First-principles data

compound; symmetry; system; method; result
ScHfZr2O; P4/mmm; -; r²SCAN; "permittivity at 633 nm (ε1) -1.9; permittivity at 633 nm (ε2) 24"
delta1-lithium zinc phosphate; -; -; r²SCAN; "energy above hull 0.0 meV/atom; cohesive energy 4.87 eV/atom; density 3.37 g/cm³"
La4Co3O9; Pnma; -; r²SCAN; "Neel temperature 187 K; mean field temperature 324 K; Curie Weiss temperature -241 K; magnon bandwidth 70 meV; fastest magnon speed 18 km/s"
Ti4WC5; R-3m; -; r²SCAN; formation energy -0.8 eV/atom
Mn5Ge3; P63/mcm; -; r²SCAN; site moments (Ge) -0.18 μB
AlCrS3; Cmc21; -; r2SCAN+rVV10; magnetisation 0.36 T
NiGa2Te4; P1; -; r2SCAN+rVV10; volume 29 Å³/atom
paolovite (Pd2Sn); -; at 300 K; r²SCAN; "cubic forces at classical thermal displacements percent of harmonic 24; four phonon percent of heat carrying phonons scattering 16; tunnelling percent of conductivity 25"
La3YAu2; Pmc21; -; r²SCAN; "width of hyperbolic range 0.00 eV; mean interband ε2 from 800 to 2500 nm 37"
BaCu2Ga; Pmmn; -; r²SCAN; "mean Bader basin volume (Ba) 30.2 Å³; mean Bader basin volume (Cu) 18.3 Å³; mean Bader basin volume (Ga) 22.9 Å³"
C13H11NO3S; P-1; -; r2SCAN+rVV10; "field gradient Vzz (N) -2.15 ×10²¹ V/m²; field gradient's asymmetry (N) 0.44; quadrupole coupling size (N) 1.06 MHz; highest NQR line (N) 0.914 MHz; field gradient Vzz (S) -20.9 ×10²¹ V/m²; field gradient's asymmetry (S) 0.94"
Y3ScSb4; Cmmm; -; r2SCAN+rVV10; "states at the Fermi level per eV per atom of its element (Y 4d) 0.15; states at the Fermi level per eV per atom of its element (Sc 3d) 0.17; states at the Fermi level per eV per atom of its element (Sb 5s) 0.00; states at the Fermi level per eV per atom of its element (Sb 5p) 0.086"